Calculated properties

| Compound | Space group | Theory | Result |
|---|---|---|---|
| AgF2H | R-3m | revTPSS | unit-cell volume (hexagonal axes, 12 atoms) 170.0 Å³ |
| PtAg2Se | Cmcm | DFT (r2SCAN) | unit-cell volume 300.6 Å³; number of atoms in the cell 16 |
| SiO2 | Ima2 | PET-MAD-S 1.6+D3(BJ) (machine-learned potential) | unit-cell volume 419.8 Å³; number of formula units Z 8 |
| RhAl5 | I4/mcm | PET-MAD-S 1.6 (machine-learned potential) | unit-cell volume (24 atoms) 392.7 Å³ |
| Sr2Cu2PAs | P-6m2 | HSE12+SOC | unit-cell volume 130.2 Å³; number of formula units Z 1 |
| BaS2 | C2/c | DFT-LDA | unit-cell volume (12 atoms) 330.7 Å³; volume per atom 27.56 Å³ |
| InBSb2 | Pmma | DFT-LDA | unit-cell volume (8 atoms) 199.3 Å³ |
| CoPtAgAl | F-43m | EAM (force field) | unit-cell volume 230.4 Å³; number of formula units Z 4 |
| BiSF | P3m1 | MACE-MPA-0+D3(BJ) (machine-learned potential) | unit-cell volume 63.18 Å³; number of atoms in the cell 3 |
| Pb4SnS3Se2 | Imm2 | SevenNet-l3i5 (machine-learned potential) | unit-cell volume (20 atoms) 556.8 Å³ |
| AgCu2SiS4 | I-42m | DFT (r2SCAN) | unit-cell volume 298.9 Å³; number of formula units Z 2 |
| ordered Sn0.4Si0.2Ge0.4 | R3m | GFN1-xTB (tight binding) | unit-cell volume (hexagonal axes, 30 atoms) 811.1 Å³; volume per atom 27.04 Å³ |
| SrAgAl2Si | Imm2 | DFT (r2SCAN) | unit-cell volume 208.0 Å³; number of formula units Z 2 |
| K3CoO4 | C2/m | r2SCAN+U | unit-cell volume 552.3 Å³; number of atoms in the cell 32; volume per atom 17.26 Å³ |
| CaZr2Ag2 | I4/mmm | DFT (PBEsol) | unit-cell volume (10 atoms) 231.5 Å³; volume per atom 23.15 Å³ |
| ZnMnSnO4 | P4122 | r2SCAN+U | unit-cell volume 336.8 Å³; number of atoms in the cell 28 |